Calculated properties

RbBrCl$_2$ [#166] was studied in GGA-PBEsol, where its unit cell volume (hexagonal axes, Z = 3) equals 355.9 Å³ and its volume per atom equals 29.66 Å³. BeZnSe$_2$ [#26] was studied in GGA-PBEsol, where its volume of the unit cell (8 atoms) equals 155.8 Å³. Within GGA-PBE, AgGaO2 [R3m] is found to have a unit cell volume (hexagonal axes, Z = 3) of 145.8 Å³. Within r²SCAN, cubic zirconium nitride is found to have a unit cell volume (8 atoms) of 96.55 Å³. Ba$_3$Cu$_4$As$_4$ [#12] was studied in r²SCAN, where its unit cell volume (22 atoms) equals 522.1 Å³. Zr$_2$Cu$_6$Be$_{11}$ [#160] was studied in r²SCAN, where its volume of the conventional unit cell (hexagonal axes) equals 610.5 Å³ and its number of atoms in the cell equals 57. Within HSE06+D3, chlorine [#61] is found to have a unit cell volume of 523.1 Å³ and a number of atoms in the cell of 16. CuGaS2 [P63/mmc] was studied in MACE-MPA-0 (machine-learned potential), where its volume of the unit cell equals 156.9 Å³ and its number of formula units Z equals 2.